First-principles data

crystal	symmetry	system	theory	VBM-referenced binding energy (BE) [eV]
Sr₃YRhO₆	R-3c, #167	Y 3d5/2 core level	HSE06	153.76